DFT results

With r2SCAN+rVV10, we obtain for monoclinic Bi2Hg3S2Cl8 (space group C2/m) (at 300 kelvin) a median mean free path of heat carriers of 14 nm, a thermal-conductivity-weighted median phonon group velocity of 1.3 km/s and a median lifetime of heat-carrying phonons of 10 ps.
Calculations on rhombohedral Mg2FeSbO6 (space group R3) (at 300 kelvin) with r2SCAN+U yield a median mean free path of heat carriers of 69 nm, a thermal-conductivity-weighted median phonon group velocity of 4.1 km/s and a median lifetime of heat-carrying phonons of 14 ps.
With r2SCAN+U, we obtain for monoclinic MnP2O7 (space group P21) (at 300 kelvin) a median mean free path of heat carriers of 29 nm, a thermal-conductivity-weighted median phonon group velocity of 3.5 km/s and a median lifetime of heat-carrying phonons of 7.6 ps.
With DFT-r2SCAN, we obtain for monoclinic TiAs2O7 (space group C2/c) (at 300 kelvin) a median mean free path of heat carriers of 41 nm, a thermal-conductivity-weighted median phonon group velocity of 3.1 km/s and a median lifetime of heat-carrying phonons of 12 ps.
Calculations on monoclinic Y4OsBr4 (space group C2/c) (at 300 kelvin) with r2SCAN+rVV10 yield a median mean free path of heat carriers of 25 nm, a thermal-conductivity-weighted median phonon group velocity of 1.9 km/s and a median lifetime of heat-carrying phonons of 12 ps.
With r2SCAN+rVV10, we obtain for orthorhombic SnS (space group Pnma) (at 600 kelvin) a median mean free path of heat carriers of 5.8 nm, a thermal-conductivity-weighted median phonon group velocity of 1.7 km/s and a median lifetime of heat-carrying phonons of 3.7 ps.
Calculations on P-AuBr (at 300 kelvin) with r2SCAN+rVV10 yield a median mean free path of heat carriers of 3.6 nm, a thermal-conductivity-weighted median phonon group velocity of 1.0 km/s and a median lifetime of heat-carrying phonons of 3.3 ps.
Calculations on trigonal LaRh2O6 (space group P-31m) (at 300 kelvin) with DFT-r2SCAN yield a median mean free path of heat carriers of 12 nm, a thermal-conductivity-weighted median phonon group velocity of 2.6 km/s and a median lifetime of heat-carrying phonons of 5.7 ps.
Calculations on Cu3TaSe3S (space group R3m) (at 300 K) with DFT-r2SCAN yield a median mean free path of heat carriers of 100 nm, a thermal-conductivity-weighted median phonon group velocity of 1.8 km/s and a median lifetime of heat-carrying phonons of 50 ps.
Calculations on pyrochlore NaSbO3 (at 300 kelvin) with DFT-r2SCAN yield a median mean free path of heat carriers of 31 nm, a thermal-conductivity-weighted median phonon group velocity of 3.7 km/s and a median lifetime of heat-carrying phonons of 8.8 ps.
With r2SCAN+rVV10, we obtain for rhombohedral Li3LaTe3 (space group R-3) (at 300 kelvin) a median mean free path of heat carriers of 71 nm, a thermal-conductivity-weighted median phonon group velocity of 1.7 km/s and a median lifetime of heat-carrying phonons of 40 ps.
Calculations on monoclinic ZnCr2O6 (space group C2/m) (at 300 kelvin) with r2SCAN+U yield a median mean free path of heat carriers of 2.2 nm, a thermal-conductivity-weighted median phonon group velocity of 2.8 km/s and a median lifetime of heat-carrying phonons of 0.82 ps.